DFT results

[PBE0] Ba3La8BiF32 in P1: density ρ = 5.96 g/cm³, E_hull (compound itself excluded from the hull) = 55 meV atom⁻¹
[r2SCAN+rVV10] amorphous Si0.6Al0.32Zr0.08O0.718N0.748 (remark: a learned potential made the glass): density ρ = 3.19 g/cm³
[DFT-r2SCAN] Ti2V2Rh in I4/mmm: density ρ = 6.86 g/cm³
[DFT-r2SCAN] Sr2GeO2Te2 in C2/m: density ρ = 5.443 g/cm³, average nearest-neighbor distance = 2.327 Å, cell length a = 11.96 Å, b-axis length = 4.108 Å, unit cell dimension c = 7.758 Å, cell angle beta (conventional cell) = 121.1 degrees
[r2SCAN+rVV10] Y3Cu2 in Cmmm: density ρ = 5.48 g/cm³, E_hull (compound itself excluded from the hull) = 37 meV atom⁻¹, cohesive energy per atom = 4.41 eV per atom, DOS at the Fermi level = 0.81 per eV per atom
[DFT-r2SCAN] SrPb2NdGaTi3O12 in P1: density ρ = 7.27 g/cm³
[DFT-r2SCAN] La4CoZn in F-43m: density ρ = 6.81 g/cm³
[r2SCAN+rVV10] rubidium hydrosulfide in P21/m: density ρ = 2.56 g/cm³, E_hull (compound itself excluded from the hull) = 13 meV atom⁻¹, cohesive energy per atom = 3.00 eV per atom
[DFT-PBEsol] Sc2SbBr2 in P-3m1: density ρ = 4.62 g/cm³, E_hull (compound itself excluded from the hull) = 14 meV atom⁻¹, DOS at the Fermi level = 0.37 per eV per atom
[DFT-r2SCAN] NiPd4Pt4 in I4/mmm: density ρ = 15.9 g/cm³
[DFT-r2SCAN] HoAlB4 in P6/mmm: density ρ = 6.52 g/cm³, E_hull (compound itself excluded from the hull) = 204 meV atom⁻¹, DOS at the Fermi level = 0.20 per eV per atom
[r2SCAN+rVV10] amorphous (SiO2)0.81(Li2O)0.125(Y2O3)0.065 (remark: a learned potential made the glass): density ρ = 2.71 g/cm³
[r2SCAN+rVV10] Rb2MgGeTe4 in C2/c: density ρ = 4.19 g/cm³, E_hull (compound itself excluded from the hull) = 36 meV atom⁻¹, cohesive energy per atom = 3.02 eV per atom
[r2SCAN+rVV10] Fr4HgSb2 in R-3m: density ρ = 5.72 g/cm³, E_hull (compound itself excluded from the hull) = -59 meV atom⁻¹
[r2SCAN+U+rVV10] NiSc2SbO6 in P-1: density ρ = 4.90 g/cm³, E_hull (compound itself excluded from the hull) = 86 meV atom⁻¹
[DFT-r2SCAN] GaGe2Te in P-3m1: density ρ = 5.23 g/cm³, E_hull (compound itself excluded from the hull) = 0 meV atom⁻¹, cohesive energy per atom = 3.44 eV per atom
[r2SCAN+rVV10] CaN2F2 in C2/m (remark: elastically unstable): density ρ = 2.12 g/cm³
[DFT-r2SCAN] Cu3SiAsSe3 in Pmn21: density ρ = 5.40 g/cm³, E_hull (compound itself excluded from the hull) = 60 meV atom⁻¹, cohesive energy per atom = 3.57 eV per atom, DOS at the Fermi level = 0.49 per eV per atom
[DFT-r2SCAN] amorphous Fe65Ta17B18 (remark: a learned potential made the glass): density ρ = 9.790 g/cm³, CN_avg = 12.085, average distance between bonded atoms = 2.553 Å, formation energy per atom = 0.032 eV per atom
[r2SCAN+rVV10] amorphous (SiO2)0.947(B2O3)0.053 (remark: a learned potential made the glass): density ρ = 2.16 g/cm³
[r2SCAN+U] UW3O11 in Pmma: density ρ = 7.89 g/cm³
[DFT-r2SCAN] Nb2Cr in I4/mmm: density ρ = 8.28 g/cm³
[r2SCAN+rVV10] CsGaC7Sb2 in C2/m: density ρ = 4.20 g/cm³, E_hull (compound itself excluded from the hull) = 42 meV atom⁻¹, cohesive energy per atom = 5.88 eV per atom, DOS at the Fermi level = 0.09 per eV per atom
[r2SCAN+rVV10] YIrGe in Pnma: density ρ = 10.59 g/cm³, E_hull (compound itself excluded from the hull) = -35 meV atom⁻¹, cohesive energy per atom = 6.35 eV per atom, DOS at the Fermi level = 0.32 per eV per atom
[DFT-r2SCAN] Cu4AgAu3 in I4/mmm: density ρ = 13.66 g/cm³, E_hull (compound itself excluded from the hull) = 34 meV atom⁻¹, cohesive energy per atom = 3.61 eV per atom, DOS at the Fermi level = 0.28 per eV per atom
[r2SCAN+rVV10] CsTl4Bi2 in P42/mnm: density ρ = 9.14 g/cm³, E_hull (compound itself excluded from the hull) = 37 meV atom⁻¹, cohesive energy per atom = 2.34 eV per atom, DOS at the Fermi level = 0.38 per eV per atom
[r2SCAN+rVV10] gold(I) sulfide in P4/nmm: density ρ = 10.49 g/cm³, cohesive energy per atom = 3.50 eV per atom, DOS at the Fermi level = 0.006 per eV per atom [observed: Au2S (cubic, Pn-3m): density 11 g/cm³ (298 K)]
[r2SCAN+rVV10] C14H6CuN7 in C2221 (remark: elastically unstable): density ρ = 1.53 g/cm³
[r2SCAN+rVV10] CuSb3 in C2/m, no spin: density ρ = 6.96 g/cm³, cohesive energy per atom = 3.10 eV per atom, DOS at the Fermi level = 0.263 per eV per atom
[r2SCAN+rVV10] amorphous P5Te49Se46 (remark: a learned potential made the glass): density ρ = 5.06 g/cm³
[DFT-r2SCAN] amorphous W50Si20N30 (at.%) (remark: a learned potential made the glass): density ρ = 12.6 g/cm³
[r2SCAN+rVV10] amorphous Si76B18Ti6 oxide (remark: a learned potential made the glass): density ρ = 2.190 g/cm³, elastic modulus = 53.633 GPa, mean number of nearest neighbours around a cation = 3.838, average distance between bonded atoms = 1.600 Å, formation energy per atom = -2.908 eV per atom